[r²SCAN+rVV10] (01-12)-oriented antimony triazide surface in R-3: surface energy = 0.2 J/m2
[r²SCAN+rVV10] ZnGa2Te2Se2 in P1, T/K = 300: lattice thermal conductivity within one 100 nm grain (a) = 3.0 W/(m K), lattice thermal conductivity within one 100 nm grain (b) = 3.2 W/(m K), lattice thermal conductivity within one 100 nm grain (c) = 3.8 W/(m K)
[r²SCAN+U+SOC] Zn2Mo3O8 in P63mc, electrons (remark: The electrons are so heavy that they may hop rather than move in bands, which the calculation assumes): Seebeck coefficient at 900 K (doping 1e+18 per cm³) = -851 μV/K, Seebeck coefficient at 900 K (doping 1e+19 per cm³) = -652 μV/K, Seebeck coefficient at 900 K (doping 1e+20 per cm³) = -454 μV/K, Seebeck coefficient at 900 K (doping 1e+21 per cm³) = -253 μV/K
[r²SCAN] ZrTi2Ga4 in I4/mmm: magnetic moment = 0.0 μB/atom
[r²SCAN] BaGaGeH in P3m1, T/K = 300: median free path (heat carriers) = 34 nm, median speed (heat carriers) = 2.0 km/s, median lifetime (heat carriers) = 16 ps
[r²SCAN] NiPd2Zn in I4/mmm: electrons per atom (filled shells, Ni 3d) = 8.8, band centre from the Fermi level (filled shells, Ni 3d) = -1.82 eV, electrons per atom (filled shells, Pd 4d) = 9.5, band centre from the Fermi level (filled shells, Pd 4d) = -3.12 eV, electrons per atom (filled shells, Zn 3d) = 10, band centre from the Fermi level (filled shells, Zn 3d) = -7.19 eV
[r²SCAN+SOC] Ta6FeGa2 in P-62m: orbital moments (spins along c, Fe) = 0.033 μB, orbital moments (spins along a, Fe) = 0.037 μB
[HSE06] La2ZnTi2O8 in P-4m2: calculated least direct gap = 4.15 eV, calculated band gap with spin-orbit coupling = 3.94 eV
[r²SCAN+rVV10] TlPdNpTe3 in P21/m, Mössbauer signal from 237Np nuclei: isomer shift against NpAl2 (Np) = 12 mm/s
[r²SCAN+rVV10 shifted to the HSE06 gap] SrCI in C2/m: onset of direct absorption at 1 per μm = 4.05 eV, calculated onset above band gap = 0.33 eV, onset of direct absorption at 10 per μm = 4.27 eV, direct absorption at 589 nm = 0.00 per μm, efficiency of an ideal solar cell 0.5 μm thick by direct absorption = 0.0 %
[HSE06+D3] ZrSe2O6 in P-3m1, -1.5% isotropic strain within the (0001) plane (remark: doubtful: it relaxed to a cell whose proportions differ from the given one's by over 8%): electron effective mass = 0.82 m_e
[r²SCAN] In14Ge6TeS28 in P-1: magnetic moment = 0.0 μB/atom